Calculated properties

PbGe4S2Te3 [Cm, no. 8] by PET-OMAD-S (machine-learned potential) -> conventional cell volume 495.8 Å³, number of atoms in the cell 20
LuFeC2 [Amm2] by DFT (PBEsol) -> cell volume V (8 atoms) 89.04 Å³
gallium boride (Ga7B3) [P2_1/m, no. 11] by DFT (r2SCAN) -> conventional cell volume (Z = 8) 1352 Å³
Ca-Pd-Ag compound Ca3PdAg3 [C2/m, no. 12] by DFT (r2SCAN) -> cell volume 684.0 Å³, number of formula units Z 4, volume per atom 24.43 Å³
Y-Ni-Ru-Ga compound Y4NiRu3Ga [Cm, no. 8] by DFT (PBEsol) -> unit cell volume (Z = 2) 355.3 Å³
NaSbBr4 [Pnna, no. 52] by r2SCAN+rVV10 -> unit cell volume 757.9 Å³, number of formula units Z 4, volume per atom 31.58 Å³
AsSeCl [P3m1] by HSE06+D3(BJ) -> unit cell volume 68.76 Å³, number of formula units Z 1
HfNbTa2Ge2 [Cmcm] by GAM -> unit-cell volume 424.1 Å³, number of formula units Z 4
strontium cadmium oxide (Sr2CdO3) [Cmcm, no. 63] by hybrid DFT (HSE06) -> cell volume V (Z = 4) 442.3 Å³
BaSnSi2O6 [Cmcm, no. 63] by DFT (r2SCAN) -> unit cell volume (40 atoms) 604.8 Å³
Ba-Pt-Zn compound BaPtZn [P-6m2, no. 187] by DFT (r2SCAN) -> unit cell volume 78.28 Å³, number of formula units Z 1, volume per atom 26.09 Å³
scandium indium nitride (Sc3InN4) [P4/mmm, no. 123] by DFT (PBEsol) -> unit cell volume 92.20 Å³, number of atoms in the cell 8
CaNiPdSi2 [I-4m2] by DFT (PBEsol) -> unit-cell volume 160.3 Å³, number of atoms in the cell 10
TeSe3 [P4/mmm] by DFT (r2SCAN) -> cell volume V (4 atoms) 99.49 Å³
lead titanium chromium oxide (Pb2TiCrO6) [P4/mmm, no. 123] by SevenNet-l3i5 (machine-learned potential) -> cell volume 122.5 Å³, number of atoms in the cell 10, volume per atom 12.25 Å³
lithium copper titanium telluride (LiCu3TiTe4) [P-43m, no. 215] by rev-vdW-DF2 -> volume of the conventional unit cell (9 atoms) 224.2 Å³
barium zirconium titanium oxide (Ba2ZrTiO6) [Fm-3m, no. 225] by hybrid DFT (HSE06) -> unit cell volume 543.6 Å³, number of formula units Z 4
magnesium cadmium phosphide (Mg2CdP2) [P3m1, no. 156] by PET-OMat-S (machine-learned potential) -> cell volume V (5 atoms) 101.0 Å³
lanthanum hafnium nickel germanide (LaHfNi2Ge2) [P-3m1, no. 164] by MACE-MPA-0 (machine-learned potential) -> unit cell volume 110.9 Å³, number of formula units Z 1
ZrGa2 [Cmmm] by DFT (r2SCAN) -> conventional cell volume 212.5 Å³, number of formula units Z 4
chalcopyrite silver gallium sulfide by BLYP -> cell volume V (Z = 4) 377.4 Å³
Ag2Bi2S3Te3 [Cm] by vdW-DF2 -> volume of the unit cell 680.7 Å³, number of formula units Z 2
calcium magnesium titanium oxide (CaMgTi2O6) [R3, no. 146] by hybrid DFT (HSE06) -> cell volume (hexagonal axes, Z = 3) 330.9 Å³, volume per atom 11.03 Å³
magnesium zinc aluminum oxide (MgZnAl4O8) [F-43m, no. 216] by DFT (PBE) -> cell volume 548.9 Å³, number of atoms in the cell 56
Zr8AgAuIn2 [C2/m] by DFT (r2SCAN) -> unit cell volume (24 atoms) 520.2 Å³
calcium cadmium oxide (Ca2CdO3) [Immm, no. 71] by DFT (r2SCAN) -> volume of the unit cell (12 atoms) 161.7 Å³
gallium ruthenium oxide (Ga2RuO5) [R-3m, no. 166] by DFT (r2SCAN) -> unit cell volume (hexagonal axes, 24 atoms) 273.4 Å³
zirconium indium antimonide (ZrInSb2) [Amm2, no. 38] by r2SCAN+SOC -> cell volume (8 atoms) 200.8 Å³, volume per atom 25.11 Å³
lanthanum rhodium tin antimonide (La2Rh4SnSb3) [P-4m2, no. 115] by DFT (r2SCAN) -> cell volume V (Z = 1) 217.2 Å³, volume per atom 21.72 Å³
Ta-Mo-Au compound Ta3MoAu2 [Amm2, no. 38] by hybrid DFT (HSE06) -> cell volume 205.8 Å³, number of atoms in the cell 12
SrCo2O3 [Cmmm] by DFT (r2SCAN) -> unit-cell volume 156.4 Å³, number of atoms in the cell 12
scandium zirconium carbide (Sc3ZrC3) [R3c, no. 161] by r2SCAN+rVV10 -> cell volume (hexagonal axes) 561.1 Å³, number of formula units Z 6